Simulation summary

| Compound | Symmetry | Case | Functional | Remark | Result |
|---|---|---|---|---|---|
| Fr₂HgF₅ | No. 123 | - | HSE06 | - | sizes of the largest moments within atomic spheres (Hg) 0.35 μB; sizes of the largest moments within atomic spheres (F) 0.17 μB |
| HgTiO₃ | No. 167 | - | r²SCAN+SOC | - | undoped Seebeck coefficient with scattering by density of states (900 K) -967 μV/K |
| VNi6Cu2 | P-62m | - | r2SCAN | - | mean Bader basin volume (V) 9.0 Å³; mean Bader basin volume (Ni) 11.3 Å³; mean Bader basin volume (Cu) 11.0 Å³ |
| Sc₂ZrIn | No. 123 | - | WC | - | elastic Debye temperature 326.1 K |
| BaMnSO | P21/m | - | PBEsol+U | - | magnetic moment 0.00 μB/atom |
| Sr2FeSnO6 | P4/mmm | - | r²SCAN+U | - | volume 12.5 Å³/atom |
| Sc₅Sn₃As | No. 193 | - | r2SCAN | - | states at Fermi level with spin-orbit coupling 0.33 per eV per atom |
| Mg5VN5 | Pbcm | - | r2SCAN | - | lattice thermal conductivity along a at 300 K by the Boltzmann equation in r2SCAN 5.16 W/(m K); lattice thermal conductivity along b at 300 K by the Boltzmann equation in r2SCAN 4.23 W/(m K); lattice thermal conductivity along c at 300 K by the Boltzmann equation in r2SCAN 5.82 W/(m K); free path beyond which half of the heat is carried at 300 K by the Boltzmann equation in r2SCAN 18.4 nm; mean lattice thermal conductivity with one isotope of each element at 300 K by the Boltzmann equation in r2SCAN 5.17 W/(m K); share of the heat-carrying phonons' scattering that is by four-phonon collisions at 300 K by the Boltzmann equation in r2SCAN 11.0 % |
| CsCrP₂OS₆ | No. 5 | - | r²SCAN+rVV10 shifted to the HSE06 gap | - | calculated onset above band gap 0.02 eV; onset of direct absorption at 10 per μm 2.28 eV; direct absorption at 589 nm 0.94 per μm; efficiency of an ideal solar cell 0.5 μm thick by direct absorption 28.7 % |
| amorphous Ta69Si23Al8 oxide | - | - | r²SCAN+rVV10 | a learned potential made the glass | harmonic heat capacity (100 K) 0.142 J/(g K); harmonic heat capacity (150 K) 0.210 J/(g K); harmonic heat capacity (200 K) 0.263 J/(g K); harmonic heat capacity (250 K) 0.305 J/(g K); harmonic heat capacity (300 K) 0.338 J/(g K); harmonic heat capacity (400 K) 0.384 J/(g K) |
| CuHP₂O₆ | No. 15 | - | r²SCAN+rVV10 | - | hole density of states mass 7.0 m_e; effective density of valence states at 300 K 4.6e+20 per cm³; distance to the next valence band 0.48 eV |
| TlSe-type InGaSe₂ | No. 140 | (001)-plane biaxial strain: +1.2% | HSEsol+SOC | - | energy relative to the unstrained cell 1.381 meV/atom; mean in-plane stress, positive in tension 0.733 GPa |
| ScPd₆Ag | No. 123 | - | r2SCAN | - | elastic constant (C11) 189 GPa; elastic constant (C12) 145 GPa; elastic constant (C13) 140 GPa; elastic constant (C33) 196 GPa; elastic constant (C44) 75.0 GPa; elastic constant (C66) 78.7 GPa |
| 2H-WS₂ | No. 194 | Ge substituting for W (GeW) | r²SCAN+rVV10 with HSE06 band edges | - | zero phonon line (hole capture at charge -2) 0.91 eV; relaxation energy (hole capture at charge -2) 0.04 eV; emission peak if radiative (hole capture at charge -2) 0.88 eV; emission width at 300 K (hole capture at charge -2) 0.10 eV |
| Mg₂In₃Ga₂ | No. 2 | - | r2SCAN | - | mean Bader charge (Mg) 1.50 e; mean Bader charge (In) -0.38 e; mean Bader charge (Ga) -0.93 e |
| Pd₆GeSb | No. 123 | - | r2SCAN | - | bulk modulus 167 GPa |